According to r²SCAN, SrCa3Au2 (#26) has a strontium electric field gradient (V_zz) of 1.86 ×10²¹ V/m², a η_Q(Sr) of 0.29, a Sr quadrupolar coupling magnitude of 13.7 MHz and a highest NQR transition frequency for Sr of 2.27 MHz.

At the r²SCAN level, Sc4Pt2CuAu (R-3m) shows a copper electric field gradient (V_zz) of 0.07 ×10²¹ V/m², a η_Q(Cu) of 0.00, a Cu quadrupolar coupling magnitude of 0.387 MHz and a highest NQR transition frequency for Cu of 0.193 MHz.

According to r²SCAN, Y2IrO6 (P42/mnm) has an yttrium electric field gradient (V_zz) of 5.64 ×10²¹ V/m² and a η_Q(Y) of 0.47.

At the r²SCAN level, Sc2ZnGa9 (P4/mmm) shows a scandium electric field gradient (V_zz) of 0.15 ×10²¹ V/m², a η_Q(Sc) of 0.00, a Sc quadrupolar coupling magnitude of 0.778 MHz, a highest NQR transition frequency for Sc of 0.167 MHz, a zinc electric field gradient (V_zz) of 0.88 ×10²¹ V/m² and a η_Q(Zn) of 0.00.

At the r²SCAN level, LaMnAl11 (#12) shows a lanthanum electric field gradient (V_zz) of -5.71 ×10²¹ V/m², a η_Q(La) of 0.02, a La quadrupolar coupling magnitude of 28.5 MHz, a highest NQR transition frequency for La of 6.10 MHz, a manganese electric field gradient (V_zz) of 0.70 ×10²¹ V/m² and a η_Q(Mn) of 0.15.

At the r²SCAN+rVV10 level, NSe2Cl3 (#14) shows a nitrogen electric field gradient (V_zz) of -8.00 ×10²¹ V/m², a η_Q(N) of 0.11, a N quadrupolar coupling magnitude of 3.95 MHz and a highest NQR transition frequency for N of 3.08 MHz.

According to r²SCAN+rVV10, ZnGa2Te3Se (#1) has a zinc electric field gradient (V_zz) of 0.62 ×10²¹ V/m², a η_Q(Zn) of 0.49, a Zn quadrupolar coupling magnitude of 1.84 MHz, a highest NQR transition frequency for Zn of 0.528 MHz, a selenium electric field gradient (V_zz) of -19.8 ×10²¹ V/m² and a η_Q(Se) of 0.54.

According to r²SCAN, Sc4SnN2S (#187) has a sulfur electric field gradient (V_zz) of 3.41 ×10²¹ V/m², a η_Q(S) of 0.00, a S quadrupolar coupling magnitude of 5.71 MHz and a highest NQR transition frequency for S of 2.86 MHz.

According to r²SCAN+rVV10, HfPSe (#129) has a hafnium electric field gradient (V_zz) of 4.06 ×10²¹ V/m², a η_Q(Hf) of 0.00, a Hf quadrupolar coupling magnitude of 331 MHz, a highest NQR transition frequency for Hf of 70.8 MHz, a phosphorus electric field gradient (V_zz) of -8.39 ×10²¹ V/m² and a η_Q(P) of 0.00.

According to r²SCAN, La4Ga2Si5 (#10) has a gallium electric field gradient (V_zz) of 1.80 ×10²¹ V/m², a η_Q(Ga) of 0.07, a Ga quadrupolar coupling magnitude of 7.43 MHz and a highest NQR transition frequency for Ga of 3.72 MHz.

At the r²SCAN level, Sr2Ni5Sn4 (#12) shows a strontium electric field gradient (V_zz) of 2.08 ×10²¹ V/m², a η_Q(Sr) of 0.17, a Sr quadrupolar coupling magnitude of 15.3 MHz and a highest NQR transition frequency for Sr of 2.55 MHz.

According to r²SCAN, CaRh3Ga2 (#191) has a calcium electric field gradient (V_zz) of 0.65 ×10²¹ V/m², a η_Q(Ca) of 0.00, a Ca quadrupolar coupling magnitude of 0.644 MHz, a highest NQR transition frequency for Ca of 0.138 MHz, a rhodium electric field gradient (V_zz) of -6.47 ×10²¹ V/m² and a η_Q(Rh) of 0.80.

At the r²SCAN level, CrRuAs2 (Pmn21) shows a chromium electric field gradient (V_zz) of 2.61 ×10²¹ V/m², a η_Q(Cr) of 0.82, a Cr quadrupolar coupling magnitude of 9.45 MHz, a highest NQR transition frequency for Cr of 5.23 MHz, a ruthenium electric field gradient (V_zz) of -1.97 ×10²¹ V/m² and a η_Q(Ru) of 0.99.

At the r²SCAN level, LaGaAl2 (#40) shows a lanthanum electric field gradient (V_zz) of 1.21 ×10²¹ V/m², a η_Q(La) of 1, a La quadrupolar coupling magnitude of 6.03 MHz, a highest NQR transition frequency for La of 1.15 MHz, a gallium electric field gradient (V_zz) of -1.79 ×10²¹ V/m² and a η_Q(Ga) of 0.64.

According to r²SCAN, Fe7Co4Ga (#2) has a gallium electric field gradient (V_zz) of 1.48 ×10²¹ V/m², a η_Q(Ga) of 0.78, a Ga quadrupolar coupling magnitude of 6.10 MHz and a highest NQR transition frequency for Ga of 3.35 MHz.

According to r²SCAN, KAg3Se2 (C2/m) has a potassium electric field gradient (V_zz) of 0.87 ×10²¹ V/m², a η_Q(K) of 0.86, a K quadrupolar coupling magnitude of 1.27 MHz and a highest NQR transition frequency for K of 0.710 MHz.